Calculated properties

PET-MAD-S 1.6+D3(BJ) (machine-learned potential) gives MgBe$_{3}$SeTe$_{3}$ (No. 160) a unit-cell volume (hexagonal axes) of 556.3 Å³, a number of formula units Z of 3 and a volume per atom of 23.18 Å³.
MACE-MPA-0 (machine-learned potential) gives RhP (No. 194) a unit-cell volume (4 atoms) of 59.30 Å³ and a volume per atom of 14.83 Å³.
GGA-PBEsol gives AlNbO$_{4}$ (No. 63) a unit-cell volume (Z = 4) of 282.2 Å³ and a volume per atom of 11.76 Å³.
PET-OMAD-S+D3(BJ) (machine-learned potential) predicts that SnOS (P-4m2) has a unit-cell volume of 106.4 Å³ and a number of formula units Z of 2.
HSE gives ScAsO$_{3}$ (No. 160) a unit-cell volume (hexagonal axes, Z = 3) of 218.4 Å³.
r²SCAN gives CsBaRu$_{2}$Ir$_{2}$As$_{4}$ (No. 115) a unit-cell volume of 230.0 Å³ and a number of atoms in the cell of 10.
r²SCAN predicts that Y$_{4}$RuCo (No. 97) has a unit-cell volume (Z = 2) of 287.1 Å³.
r²SCAN predicts that KAgC$_{2}$ (No. 131) has a unit-cell volume of 197.4 Å³ and a number of atoms in the cell of 8.
r²SCAN gives BeMg4Se3Te2 (Imm2) a unit-cell volume of 538.4 Å³, a number of formula units Z of 2 and a volume per atom of 26.92 Å³.
GGA-PBEsol predicts that Ga$_{2}$ScBN$_{4}$ (No. 8) has a unit-cell volume of 168.5 Å³ and a number of formula units Z of 2.
PET-OMat-S (machine-learned potential) predicts that TiMnIrPd (No. 131) has a unit-cell volume of 115.7 Å³, a number of atoms in the cell of 8 and a volume per atom of 14.46 Å³.
r2SCAN+rVV10 predicts that CsAcMgS3 (P21/m) has a unit-cell volume (12 atoms) of 406.4 Å³.
GGA-PBEsol predicts that BaNi$_{2}$Bi$_{2}$O (No. 123) (remark: doubtful) has a unit-cell volume of 121.4 Å³ and a number of atoms in the cell of 6.
GGA-PBE gives FeSi (No. 221) a unit-cell volume of 21.00 Å³, a number of atoms in the cell of 2 and a volume per atom of 10.50 Å³.
r²SCAN predicts that Cd2SnGeAs4 (Aem2) has a unit-cell volume (32 atoms) of 866.3 Å³ and a volume per atom of 27.07 Å³.
GGA-PBEsol predicts that Y2ScAlGa4N8 (C2/m) has a unit-cell volume of 348.8 Å³ and a number of formula units Z of 2.
r2SCAN+U predicts that NaMoO$_{2}$ (No. 2) has a unit-cell volume of 169.6 Å³, a number of formula units Z of 4 and a volume per atom of 10.60 Å³.
PET-OMat-S+D3(BJ) (machine-learned potential) gives SbSI (Pnma) a unit-cell volume (Z = 4) of 346.6 Å³.
MACE-MPA-0 (machine-learned potential) gives AgCuAl (No. 44) (remark: doubtful) a unit-cell volume (Z = 2) of 88.35 Å³.
PBE+D3(BJ) predicts that ReMo3SSe7 (P3m1) has a unit-cell volume (Z = 1) of 230.0 Å³.
GGA-PBEsol predicts that YZn$_{2}$Tl (No. 63) has a unit-cell volume of 320.0 Å³ and a number of formula units Z of 4.
GGA-PBE gives Ta$_{3}$GeO$_{8}$ (No. 121) a unit-cell volume of 278.6 Å³ and a number of formula units Z of 2.
optB86b-vdW gives Ir$_{2}$CdGa (No. 123) a unit-cell volume of 61.33 Å³, a number of atoms in the cell of 4 and a volume per atom of 15.33 Å³.
r²SCAN gives AuCu3-type YIn$_{3}$ a unit-cell volume (4 atoms) of 98.31 Å³.